r2SCAN run on Ti2PuNa3S6 [C2/m, no. 12] finished: site moments (Pu) = 4.66 μB, site moments (Ti) = 0.83 μB
r²SCAN with HSE06 band edges run on orthorhombic BIBO, bismuth self-interstitial (Bi_i) finished: zero phonon line (hole capture at charge +1) = 2.80 eV, relaxation energy (hole capture at charge +1) = 0.77 eV, mean phonon energy (hole capture at charge +1) = 75 meV, classical barrier to nonradiative capture (hole capture at charge +1) = 1.34 eV, emission peak if radiative (hole capture at charge +1) = 2.03 eV, emission width at 300 K (hole capture at charge +1) = 0.60 eV
HSE06 + SOC run on ordered Hf0.5Zr0.5O2 [I4_1md, no. 109], hole carriers finished: highest power factor over relaxation time (300 K) = 5.7 ×10¹⁰ W/(m K² s), highest power factor over relaxation time (600 K) = 16 ×10¹⁰ W/(m K² s), highest power factor over relaxation time (900 K) = 30 ×10¹⁰ W/(m K² s)
r²SCAN+rVV10 run on InNaK2As2 [Ibam, no. 72] finished: percent change of axes for 1 percent of volume (a) = 0.37, percent change of axes for 1 percent of volume (b) = 0.31, percent change of axes for 1 percent of volume (c) = 0.32